r2SCAN+rVV10 gives VN(100)/ML PbI2 a work per unit area to rigidly separate the interface of 0.308 J/m2, an interlayer distance of 3.35 Å, a contact work function of 3.79 eV and a change in E_vac after adding the 2D layer of 0.0224 eV.
SevenNet-0 (machine-learned potential) predicts that hexagonal MoCu3 [P63/mmc, no. 194] has an average volume per atom of 12.7 Å3/atom.
CAM-B3LYP gives tetragonal Rb2TeO2F4 [I4/m, no. 87] a calculated band gap of 8.52 eV.
LDA predicts that trigonal ordered Hf0.5Ti1.5Sn [P-3m1, no. 164] (P-3m1 order with 57% unlike pairs) (remark: doubtful: it includes the strain energy of another functional's geometry) has an energy difference ΔE with respect to the P-6m2 ordered configuration of -82.15 meV per atom.
r2SCAN predicts that Ca2PtP [Amm2] has a calculated SOC-corrected band gap of 0.00 eV.
r2SCAN predicts that rhombohedral Cu3TaSe3S [R3m, no. 160] (remark: signs depend on the cell's orientation) has a linear electrooptic coefficient r22 (ionic term) of 0.09 pm/V, a linear electrooptic coefficient r33 (ionic term) of -0.16 pm/V, a linear electrooptic coefficient r51 (ionic term) of 0.04 pm/V and a linear electrooptic coefficient r13 (ionic term) of 0.12 pm/V.
r2SCAN gives 2H-YCuO2 [P63/mmc, no. 194] a formation energy from the elements of -2.59 eV/atom.
r2SCAN gives a (110) slab of monoclinic YScGeO5 [C2/c, no. 15] (terminated by O over YGeO) a γ_surf of 1.08 J/m2.